Computed values

silver arsenate (C2/c, #15), holes | HSE06 with spin–orbit coupling | thermoelectric power at 300 K and a carrier density of 1e+18 cm⁻³ 625 uV/K | thermoelectric power at 300 K and a carrier density of 1e+19 cm⁻³ 428 uV/K | thermoelectric power at 300 K and a carrier density of 1e+20 cm⁻³ 237 uV/K | thermoelectric power at 300 K and a carrier density of 1e+21 cm⁻³ 81 uV/K
Cs2KNp3O12 (R-3m) | r²SCAN with spin–orbit coupling | spin-orbit-induced spin splitting in the valence band 0.00 meV | VB spin-splitting coefficient α 0.00 eV Å | conduction band spin-splitting energy 0.00 meV | k-linear conduction-band spin-splitting coefficient 0.00 eV Å
InSbS3 (Pnma, #62), In vacancy, at the chemical potential limit most favorable to the defect | r²SCAN+rVV10 with HSE06 band edges (remark: further charges may be stable) | formation energy (charge +3, Fermi level at VBM) -0.81 eV | formation energy (charge +2, Fermi level at VBM) -0.07 eV | formation energy (charge +1, Fermi level at VBM) 0.44 eV | formation energy (charge 0, Fermi level at VBM) 2.37 eV | formation energy (charge -1, Fermi level at VBM) 2.93 eV | formation energy (charge -2, Fermi level at VBM) 4.41 eV
CsK2Mg2F7 (I4/mmm, #139) | DFT (r2SCAN) | energy spacing of the two uppermost valence bands 0.00 eV